InCuNiCo (Pmmm, #47)
functional: HSE06
remark: another spin order may be lower
net magnetic moment: 1.86 μB/formula unit

PdRhF6 (R-3)
functional: r2SCAN
net moment: 0.00 μB/formula unit

MgFeMo2O8 (C2/m)
functional: r2SCAN
remark: other calculations of this phase find no net moment
magnetic moment per formula unit: 4.00 μB

Bi2Fe2Ni2O9 (P21/c)
functional: r2SCAN
net magnetic moment: 0.00 μB per formula unit

Cr$_{2}$Se$_{2}$IBr (Pmmm, #47)
functional: r2SCAN+rVV10
magnetic moment: 6.0 μB/formula unit

Bi$_{3}$Na$_{5}$O$_{10}$ (C2/m, #12)
functional: r2SCAN
magnetic moment: 0.00 μB/formula unit

Mg2LaGdSc4Pt4 (C2/m)
functional: HSE12s
remark: another spin order may be lower
total spin moment: 7.50 μB/formula unit

Cu$_{2}$Cl$_{3}$ (Cc, #9)
functional: r2SCAN
magnetic moment per formula unit: 1.0 μB

Sr2MnAlO6 (P4/mmm)
functional: PBE
remark: another spin order may be lower
magnetic moment per formula unit: 2.33 μB

MnS$_{6}$F$_{2}$ (C2/m, #12)
functional: OFR2
remark: other calculations of this phase find no net moment
net magnetic moment: 5.00 μB/formula unit

BaMgAg4 (Cmmm)
functional: r2SCAN
net magnetic moment: 0.00 μB per formula unit

CaP$_{2}$F$_{12}$ (P$\bar{4}$m2, #115)
functional: r2SCAN+rVV10
magnetic moment: 0.00 μB/formula unit

CoTa$_{4}$Si (P4/mbm, #127)
functional: r2SCAN
magnetic moment: 0.00 μB per formula unit

SnVTiTaS$_{8}$ (P2/m, #10)
functional: BEEF-vdW
remark: another spin order may be lower
magnetic moment: 1.83 μB/formula unit

Al$_{2}$Ag$_{3}$La$_{3}$ (Pmmm, #47)
functional: r2SCAN
net moment m per formula unit: 0.00 μ_B

NiMo$_{2}$As (C2/m, #12)
functional: r2SCAN
net magnetic moment: 0.00 μB/formula unit

Sn$_{2}$HgMgP$_{4}$ (I$\bar{4}$, #82)
functional: HSE06
magnetic moment per formula unit: 0.00 μB

ThPtSe$_{2}$ (P3m1, #156)
functional: rev-vdW-DF2
magnetic moment per formula unit: 0.00 μB

Os$_{5}$Ti$_{3}$Ge$_{2}$ (R$\bar{3}$m, #166)
functional: BEEF-vdW
net moment: 0.00 μB/formula unit

Al$_{8}$SrBaTe$_{14}$ (C2, #5)
functional: r2SCAN+rVV10
net magnetic moment: 0.00 μB per formula unit

SrYF5 (C2/c)
functional: r2SCAN
magnetic moment: 0.00 μB/formula unit

Ac$_{2}$BaK$_{3}$O$_{6}$ (C2/m, #12)
functional: r2SCAN
total magnetization: 1.00 μB per formula unit

SnTi$_{3}$Ca$_{4}$Si$_{4}$O$_{20}$ (P$\bar{1}$, #2)
functional: HSE06
total magnetic moment: 0.00 μB per formula unit

AlGaFe (I4mm, #107)
functional: r2SCAN
magnetic moment: 0.00 μB/formula unit